First-principles data

Compound  Space group  System  Method  r2SCAN harmonic phonon heat capacity at 298 K [J/(mol K)]  experiment
In2Te (indium telluride)  P-3m1  -  r2SCAN+rVV10, harmonic, at constant volume  73.8  -
Lu6WBi2 intermetallic  P-62m  -  r2SCAN, harmonic, at constant volume  220.5  -
B2 PdAl  Pm-3m  element: Pd  r2SCAN, harmonic, at constant volume  46.2  -
Ca2AsI  R-3m  element: Ca  r2SCAN, harmonic, at constant volume  96.0  -
MgHf3N4 (magnesium hafnium nitride)  Pm-3m  -  r2SCAN, harmonic, at constant volume  153.6  -
Al3AgAs2Te2  P-4m2  -  r2SCAN, harmonic, at constant volume  182.4  -
Rb2CuNbTe4 (rubidium copper niobium telluride)  Fddd  -  r2SCAN+rVV10, harmonic, at constant volume  193.6  -
SrCa2Mg intermetallic  P4mm  -  r2SCAN, harmonic, at constant volume  97.2  -
MoTi4C4N  P6_3/mmc  -  r2SCAN, harmonic, at constant volume  173  -
CsVO3 (cesium vanadium oxide)  Pbcm  -  r2SCAN, harmonic, at constant volume  96.5  -
Y5Se3  Pnma  -  r2SCAN, harmonic, at constant volume  192.8  -
ZrTiO4 (zirconium titanium oxide)  P2/c  -  r2SCAN, harmonic, at constant volume  112.8  ZrTiO4 (Pbcn): heat capacity 114 J/(mol K) (298 K)